Computed values

r2SCAN gives Cr5Te4Se4 [C2/m] an E above hull of 25 meV/atom, a cohesive energy Ec of 3.43 eV atom⁻¹, a density of states at the Fermi energy of 0.35 per eV per atom, a bare linear specific-heat coefficient γb of 10.8 mJ/(mol K²), a ρ of 5.93 g/cm^3 and a ΔEf with SOC of -0.610 eV atom⁻¹.

r2SCAN gives PuTc2Ge2C [P4/mmm] an E above hull of 8 meV/atom, a cohesive energy Ec of 5.55 eV atom⁻¹, a density of states at the Fermi energy of 1.06 per eV per atom, a bare linear specific-heat coefficient γb of 15.00 mJ/(mol K²), a ρ of 10.57 g/cm^3 and a ΔEf with SOC of -0.355 eV atom⁻¹.

r2SCAN gives Sc4Ru2ZnGa [R-3m] an E above hull of 53 meV/atom, a cohesive energy Ec of 4.71 eV atom⁻¹, a density of states at the Fermi energy of 0.55 per eV per atom, a bare linear specific-heat coefficient γb of 10.32 mJ/(mol K²) and a ρ of 6.21 g/cm^3.

r2SCAN predicts that VCrIrAl [F-43m] has an E above hull of 48 meV/atom, a cohesive energy Ec of 5.26 eV atom⁻¹, a density of states at the Fermi energy of 0.51 per eV per atom, a bare linear specific-heat coefficient γb of 4.84 mJ/(mol K²), a ρ of 10 g/cm^3 and a ΔEf with SOC of -0.542 eV atom⁻¹.

r2SCAN+rVV10 gives Y3In3ZrTe8 [R-3m] an entropy of lattice vibrations at 50 K of 134 J/(mol K), an entropy of lattice vibrations at 100 K of 318 J/(mol K), an entropy of lattice vibrations at 200 K of 552 J/(mol K), an entropy of lattice vibrations at 298 K of 696 J/(mol K), an entropy of lattice vibrations at 600 K of 956 J/(mol K) and an entropy of lattice vibrations at 1000 K of 1146 J/(mol K).

r2SCAN gives Sc3Hf3MnSb2 [P-62m] an E above hull of 50 meV/atom, a cohesive energy Ec of 4.94 eV atom⁻¹, a density of states at the Fermi energy of 0.85 per eV per atom, a bare linear specific-heat coefficient γb of 17.91 mJ/(mol K²), a ρ of 8.11 g/cm^3 and a ΔEf with SOC of -0.550 eV atom⁻¹.

PBEsol+DMFT gives Hf2TiAlC4 [Pmmm] an electronic heat capacity coefficient of 7.280 mJ/(mol K²).

r2SCAN gives TaRu3Si2 [P4/mmm] an E above hull of 36 meV/atom, a cohesive energy Ec of 6.61 eV atom⁻¹, a density of states at the Fermi energy of 0.55 per eV per atom, a bare linear specific-heat coefficient γb of 7.74 mJ/(mol K²), a ρ of 11.14 g/cm^3 and a ΔEf with SOC of -0.584 eV atom⁻¹.

r2SCAN gives TiNiAl2 [P4/mmm] a frequency of the lowest Γ-point optical mode (negative values denote imaginary frequencies) of 161.2 cm⁻¹, a direction-averaged CLTE at 300 K of 10.94 ×10⁻⁶ K⁻¹, a mean Gruneisen parameter ⟨γ⟩ (300 K) of 1.725, a Cp at 300 K of 91.44 J/(mol K) and an entropy at 298.15 K of 101.64 J/(mol K).

PBEsol+DMFT gives Mg3RhGa2 [Immm] (under uniaxial strain of +2% in the [100] direction) an electronic heat capacity coefficient of 6.576 mJ/(mol K²).

PBEsol+DMFT predicts that Pd4In3Sn2Sb [P3m1] has an electronic heat capacity coefficient of 8.39 mJ/(mol K²).

r2SCAN gives non-crystalline Mo60B40 (at.%) (remark: a learned potential made the glass) a vibrational entropy at 300 K of 2.65 k_B per atom and a zero-point energy (ZPE) of 60.0 meV/atom.

r2SCAN+DMFT at 600 K with a fixed double counting, paramagnetic gives 3R-NbSe2 (double counting: fixed, kelvin: 600) a charge gap of the paramagnetic DMFT solution of 0.0 eV, a m*/m_band (DMFT) of 1.22, an electronic specific heat coefficient γ per formula unit from dynamical mean-field theory of 8.3 mJ/(mol K²), a largest long-lived local moment along one axis in paramagnetic DMFT of 0.30 μ_B and a largest instantaneous local magnetic moment along one axis from DMFT of 1.68 μ_B. Experiment gives NbSe2 (2H, P63/mmc) a Sommerfeld coefficient of 18.51 mJ/(mol K²). Experiment gives NbSe2 (P63/mmc) a band gap of 0 eV (a metal, no gap).

r2SCAN predicts that Ni12GaB5 [Immm] has an E above hull of 39 meV/atom, a cohesive energy Ec of 5.25 eV atom⁻¹, a density of states at the Fermi energy of 0.44 per eV per atom, a bare linear specific-heat coefficient γb of 18.7 mJ/(mol K²) and a ρ of 8.33 g/cm^3.

r2SCAN+rVV10 predicts that Sc4Bi2SbTe [P2/m] has an E above hull of 18 meV/atom, a cohesive energy Ec of 4.46 eV atom⁻¹, a density of states at the Fermi energy of 0.31 per eV per atom, a bare linear specific-heat coefficient γb of 5.76 mJ/(mol K²), a ρ of 6.78 g/cm^3 and a ΔEf with SOC of -1.045 eV atom⁻¹.

PBEsol+DMFT predicts that Ti3MoWAl [I4/mmm] has an electronic heat capacity coefficient of 15.264 mJ/(mol K²).

r2SCAN gives Sc4Pt3Ge [R-3m] an E above hull of 83 meV/atom, a cohesive energy Ec of 5.78 eV atom⁻¹, a density of states at the Fermi energy of 0.59 per eV per atom, a bare linear specific-heat coefficient γb of 11.04 mJ/(mol K²), a ρ of 9.66 g/cm^3 and a ΔEf with SOC of -1.126 eV atom⁻¹.

r2SCAN gives RhIr2Sn4 [C2/m] an E above hull of 59 meV/atom, a cohesive energy Ec of 4.96 eV atom⁻¹, a density of states at the Fermi energy of 0.38 per eV per atom, a bare linear specific-heat coefficient γb of 6.30 mJ/(mol K²), a ρ of 10.77 g/cm^3 and a ΔEf with SOC of -0.267 eV atom⁻¹.

PBEsol+DMFT predicts that CoWP2 [P6_3/mmc] has an electronic heat capacity coefficient of 5.792 mJ/(mol K²).

r2SCAN gives Ba2W2N5 [C2/m] an E above hull of 0.0 meV/atom, a cohesive energy Ec of 5.80 eV atom⁻¹, a density of states at the Fermi energy of 0.12 per eV per atom, a bare linear specific-heat coefficient γb of 2.52 mJ/(mol K²), a ρ of 7.80 g/cm^3 and a ΔEf with SOC of -0.909 eV atom⁻¹.

r2SCAN gives Cu5Si2Se7 [C2] an E above hull of 1 meV/atom, a cohesive energy Ec of 3.69 eV atom⁻¹, a density of states at the Fermi energy of 0.46 per eV per atom, a bare linear specific-heat coefficient γb of 15.1 mJ/(mol K²) and a ρ of 5.34 g/cm^3.

r2SCAN+rVV10 predicts that Ba3GdInS6 [R-3c] has a Cv(50 K) of 91 J/(mol K), a Cv(100 K) of 180 J/(mol K), a Cv(200 K) of 242 J/(mol K), a Cv(298 K) of 258 J/(mol K), a Cv(600 K) of 271 J/(mol K) and a Cv(1000 K) of 273 J/(mol K).

r2SCAN predicts that CuPtPS2 [Cmc2_1] has an entropy of lattice vibrations at 50 K of 9.5 J/(mol K), an entropy of lattice vibrations at 100 K of 35.5 J/(mol K), an entropy of lattice vibrations at 200 K of 87.0 J/(mol K), an entropy of lattice vibrations at 298 K of 127.5 J/(mol K), an entropy of lattice vibrations at 600 K of 208.0 J/(mol K) and an entropy of lattice vibrations at 1000 K of 270.5 J/(mol K).

r2SCAN predicts that CuMnSnS4 [Imma] has an entropy of lattice vibrations at 50 K of 18.9 J/(mol K), an entropy of lattice vibrations at 100 K of 63.7 J/(mol K), an entropy of lattice vibrations at 200 K of 147.7 J/(mol K), an entropy of lattice vibrations at 298 K of 209.3 J/(mol K), an entropy of lattice vibrations at 600 K of 325.5 J/(mol K) and an entropy of lattice vibrations at 1000 K of 413.0 J/(mol K).

r2SCAN predicts that Ca2Cu4AgGa3 [P-4m2] has an E above hull of 58 meV/atom, a cohesive energy Ec of 3.37 eV atom⁻¹, a density of states at the Fermi energy of 0.43 per eV per atom, a bare linear specific-heat coefficient γb of 10.2 mJ/(mol K²) and a ρ of 6.06 g/cm^3.

r2SCAN gives RhCuGe2 [Pmc21] an E above hull of 54 meV/atom, a cohesive energy Ec of 4.50 eV atom⁻¹, a density of states at the Fermi energy of 0.28 per eV per atom, a bare linear specific-heat coefficient γb of 2.68 mJ/(mol K²) and a ρ of 8.66 g/cm^3.

PBEsol+DMFT predicts that the (001) surface of Co2Cu2Al [I4/mmm] (14.2 Å film) has an electronic heat capacity coefficient of 29.850 mJ/(mol K²).

PBEsol+DMFT gives BaRh2GeAs [Fmm2] an electronic heat capacity coefficient of 5.825 mJ/(mol K²).

r2SCAN+rVV10 predicts that GeNbTe6 [C2/m] has an E above hull of 25 meV/atom, a cohesive energy Ec of 3.46 eV atom⁻¹, a density of states at the Fermi energy of 0.43 per eV per atom, a bare linear specific-heat coefficient γb of 8.08 mJ/(mol K²), a ρ of 6.61 g/cm^3 and a ΔEf with SOC of -0.228 eV atom⁻¹.

r2SCAN+rVV10 predicts that In2TeSe2 [I4_1md] has an entropy of lattice vibrations at 50 K of 48.5 J/(mol K), an entropy of lattice vibrations at 100 K of 100.5 J/(mol K), an entropy of lattice vibrations at 200 K of 173.5 J/(mol K), an entropy of lattice vibrations at 298 K of 220.5 J/(mol K), an entropy of lattice vibrations at 600 K of 306.0 J/(mol K) and an entropy of lattice vibrations at 1000 K of 369.5 J/(mol K).

PBEsol gives rhombohedral perovskite BiAlO3 a frequency of the lowest Γ-point optical mode (negative values denote imaginary frequencies) of 83.73 cm⁻¹, a direction-averaged CLTE at 300 K of 6.508 ×10⁻⁶ K⁻¹, a mean Gruneisen parameter ⟨γ⟩ (300 K) of 0.931, a Cp at 300 K of 96.50 J/(mol K) and an entropy at 298.15 K of 100.55 J/(mol K).

r2SCAN+rVV10 predicts that Ba5VN5 [C2/m] has an E above hull of 22 meV/atom, a cohesive energy Ec of 4.67 eV atom⁻¹, a density of states at the Fermi energy of 0.10 per eV per atom, a bare linear specific-heat coefficient γb of 2.5 mJ/(mol K²) and a ρ of 4.90 g/cm^3.